According to PET-OMat-S (machine-learned potential), GaAlP2 (P3m1) has a volume of the conventional unit cell of 167.1 Å³, a number of formula units Z of 2 and a volume per atom of 20.89 Å³.
At the r2SCAN meta-GGA level, Sr2La2Fe4O11 (P4/mmm) shows a cell volume (Z = 1) of 239.0 Å³.
At the revPBE+D3 level, Cs2PdSe8 (I41/acd) shows a cell volume V (88 atoms) of 2836 Å³.
According to DFT (PBEsol), ZnZr8N4 (I4/m) has a unit cell volume (26 atoms) of 410.8 Å³ and a volume per atom of 15.80 Å³.
According to r2SCAN meta-GGA, Li2Se2O5 (C2) has a unit cell volume of 269.8 Å³ and a number of formula units Z of 2.
At the r2SCAN+rVV10 level, Ti3Se3S2Te (P1) shows a cell volume (Z = 1) of 200.7 Å³.
According to r2SCAN meta-GGA, Mg2HgZnTe4 (Pmm2) has a unit-cell volume of 262.6 Å³ and a number of formula units Z of 1.
At the DFT (PBEsol) level, In3Al2NSb4 (C2) shows a volume of the unit cell of 538.1 Å³, a number of atoms in the cell of 20 and a volume per atom of 26.90 Å³.
At the DFT (PBEsol) level, Ti3Ta2Ru5 (P2/m) shows a conventional cell volume (Z = 1) of 146.6 Å³.
According to DFT (PBEsol), Pb2CdSe3 (P-3m1) has a unit cell volume of 157.0 Å³, a number of atoms in the cell of 6 and a volume per atom of 26.16 Å³.
According to r2SCAN meta-GGA, Mo3C2 (R-3c) has a unit cell volume (hexagonal axes, Z = 6) of 350.7 Å³.
According to r2SCAN+rVV10, CdSnGePAs (P1) has a volume of the unit cell of 118.9 Å³, a number of atoms in the cell of 5 and a volume per atom of 23.77 Å³.
According to r2SCAN meta-GGA, Ag5Pt2 (I4/mmm) has a volume of the unit cell of 232.0 Å³, a number of formula units Z of 2 and a volume per atom of 16.57 Å³.
According to PET-OMat-S (machine-learned potential), Na2PtGeO4 (P-3m1) has a unit cell volume (8 atoms) of 119.2 Å³.
At the r2SCAN meta-GGA level, SnGeHf2O8 (Imm2) shows a unit cell volume of 279.7 Å³ and a number of formula units Z of 2.
At the HSE06 hybrid DFT level, TiNi4Al5 (P4/mmm) shows a unit cell volume (10 atoms) of 125.9 Å³.